Crystal; Symmetry; Functional; Remark; Total spin moment [μB per formula unit]
Ta4Fe2B; Fd-3m; DFT-PBE; -; 0.00
Ti5CoGa4; P4/mmm; DFT-r2SCAN; -; 0.95
BaCu2ZrSe4; P2/c; DFT-r2SCAN; -; 0.00
Pb2ErSbO6; Fm-3m; DFT-PBEsol; another spin order may be lower; 3.0
Ba4SnO6; R-3c; DFT-r2SCAN; -; 0.00
La4Cu; I4/m; DFT-r2SCAN; -; 0.00
Fr2NaMnO4; P21/m; r2SCAN+U; the magnetic order is undecided; 2.0
WReC; P63mc; DFT-r2SCAN; -; 0.00
TlBa7W8O32; I-4; B3LYP; the magnetic order is undecided; 1.00
RbCuGaN2; P-4m2; DFT-PBE; another spin order may be lower; 0.87
FeRh3Pt2; P4/mmm; DFT-r2SCAN; -; 1.21
GdCu2ScO4; P-3m1; DFT-r2SCAN; -; 0.00
hollandite-type KTi4O8; -; DFT-r2SCAN; the magnetic order is undecided; 1.00
C16H28CuN2O2; C2/c; MS-PBEl; another spin order may be lower; 1.00
MnFe3Te4; P-43m; AM05; not the ground state; 6.60
HfTiRu2; P4/mmm; DFT-r2SCAN; -; 0.00
Ho2NiSn6; Cmmm; DFT-r2SCAN; 4f moments left out; 0.00
Sr2SiSe4; P21/c; r2SCAN+rVV10; -; 0.00
laitakarite (Bi4Se3); -; DFT-PBE; -; 0.00
NiMn8Cl18; P-3m1; r2SCAN+U; -; 38.00
EuZn2Si2; Fmmm; DFT-PBEsol; another spin order may be lower; 6.89
MnCuZn6; P4/mmm; r2SCAN+rVV10; -; 3.37
PdCo3; Cmmm; DFT-PBE; another spin order may be lower; 5.48
CrLi8; I4/mmm; PBEsol+SOC; another spin order may be lower; 4.91
Cu2SO4; Fddd; DFT-r2SCAN; -; 0.00
BaLaGaTcO6; R3; DFT-HSE06; -; 1.5
KLi2SnF8; P-1; DFT-r2SCAN; -; 1.00
Hf3Cu4Si4; Immm; DFT-r2SCAN; -; 0.00
Mg3Cd8SnTe12; P1; HSEsol; -; 0.00
LaIrSbO6; P312; DFT-r2SCAN; -; 1.00
Ni2Be12C3; I4/mmm; DFT-r2SCAN; -; 0.00
Li3TcO5; P-1; r2SCAN+rVV10; -; 0.00